Simulation summary

According to r²SCAN+U, CuCoF5 (space group Immm) has a field gradient Vzz (Cu) of -19.4 ×10²¹ V/m², a field gradient's asymmetry (Cu) of 0.52, a quadrupole coupling size (Cu) of 103 MHz, a highest NQR line (Cu) of 53.9 MHz, a field gradient Vzz (Co) of -1.96 ×10²¹ V/m² and a field gradient's asymmetry (Co) of 0.67. According to r²SCAN+rVV10, C12H12FNO3 (space group P-1) has a field gradient Vzz (N) of -4.62 ×10²¹ V/m², a field gradient's asymmetry (N) of 0.91, a quadrupole coupling size (N) of 2.29 MHz, a highest NQR line (N) of 2.23 MHz, a field gradient Vzz (F) of 27.3 ×10²¹ V/m² and a field gradient's asymmetry (F) of 0.13. According to r²SCAN+rVV10, Rb3Bi2InS6 (space group C2/m) has a field gradient Vzz (Bi) of 1.80 ×10²¹ V/m², a field gradient's asymmetry (Bi) of 0.02, a quadrupole coupling size (Bi) of 18.4 MHz, a highest NQR line (Bi) of 3.06 MHz, a field gradient Vzz (In) of 1.70 ×10²¹ V/m² and a field gradient's asymmetry (In) of 0.39. At the r²SCAN level, antiperovskite Fe3RhN shows a field gradient Vzz (Fe) of -4.64 ×10²¹ V/m², a field gradient's asymmetry (Fe) of 0.00, a field gradient Vzz (Rh) of 0.00 ×10²¹ V/m² and a field gradient Vzz (N) of 0.00 ×10²¹ V/m². At the r²SCAN+U level, FeP2O7 (space group P2_1/m) shows a field gradient Vzz (Fe) of 1.27 ×10²¹ V/m² and a field gradient's asymmetry (Fe) of 0.23. At the r²SCAN level, LiCuCdF6 (space group P-31c) shows a field gradient Vzz (Li) of -0.016 ×10²¹ V/m², a field gradient's asymmetry (Li) of 0.00, a quadrupole coupling size (Li) of 0.016 MHz, a highest NQR line (Li) of 0.008 MHz, a field gradient Vzz (Cu) of -0.032 ×10²¹ V/m² and a field gradient's asymmetry (Cu) of 0.00. According to r²SCAN, La2Rh3GaSi4 (space group P-4m2) has a field gradient Vzz (La) of 6.26 ×10²¹ V/m², a field gradient's asymmetry (La) of 0.77, a quadrupole coupling size (La) of 31.2 MHz, a highest NQR line (La) of 6.27 MHz, a field gradient Vzz (Ga) of -5.33 ×10²¹ V/m² and a field gradient's asymmetry (Ga) of 0.00. According to r²SCAN+U, Ba3PuZr2O9 (space group P-3m1) has a field gradient Vzz (Zr) of 0.92 ×10²¹ V/m², a field gradient's asymmetry (Zr) of 0.00, a quadrupole coupling size (Zr) of 3.91 MHz and a highest NQR line (Zr) of 1.17 MHz.